With G0W0+BSE, we obtain for Cs₃H₂F (space group No. 63) a binding energy of the lowest zero-momentum exciton of 0.955 eV, an excitation energy of the lowest-lying bright excitonic state of 3.805 eV, a strong-absorption onset (α = 10 μm⁻¹) of 3.657 eV, a reflectivity at 589 nm of 7.148 % and a 589 nm refractive index of 1.730.

With DFT-r2SCAN, we obtain for Y2PdAg3 (space group Pmm2) a DOS at the Fermi level of 0.66 per eV per atom.

Calculations on RbIBr (space group Cm) with DFT-PBEsol yield a heat of formation of -1.28 eV atom⁻¹.

Calculations on a neutral Ga vacancy (VGa) in SrPtGa (space group No. 187) (24-atom cell, μi = μi(pure element)) with DFT (LDA) (remark: doubtful: it includes the strain energy of another functional's geometry) yield a formation enthalpy of 1.98 eV.

Calculations on MnP₂S₆ (space group No. 5) with r2SCAN+rVV10 yield a total magnetic moment per atom of 0.00 μB/atom.

Calculations on NaBeAs (space group No. 194) with DFT-HSE06 yield a calculated minimum direct energy gap of 2.17 eV and a calculated energy gap including spin-orbit interaction of 1.89 eV.

Calculations on Mg₂LaAs₂ (space group No. 164) with revTPSS yield a D(E) averaged from about 0.2 eV below to about 0.2 eV above EF of 0.361 states/eV per atom.

With r2SCAN+rVV10, we obtain for SrLaAgTe₃ (space group No. 11) a B/G ratio of 2.05, a longitudinal sound velocity of 3.22 km/s, a transverse elastic wave velocity vt of 1.75 km/s, a mean acoustic wave velocity of 1.95 km/s, a θD of 180 K and an amorphous limit of the lattice thermal conductivity of 0.36 W/mK.

With r2SCAN+rVV10 shifted to the HSE06 gap, we obtain for CdBe₄Te₅ (space group No. 119) a n(E ⊥ c) at 589 nm of 2.81 and a refractive index along the c axis at 589 nm of 2.86.

Calculations on In₃Sb₅O₁₂ (space group No. 217) with DFT-HSE06 yield a calculated Eg of 3.55 eV.

With r2SCAN and r2SCAN+rVV10, we obtain for CdC₂H₃PO₃·H₂O (space group No. 31) a low-frequency dielectric constant of 6.4.

Calculations on a (110)-oriented surface of Ru₂PdGa₃ (space group No. 65) (terminated by a half layer of Pd, with Ga beneath) with DFT-r2SCAN yield a specific surface energy of 1.83 J/m^2.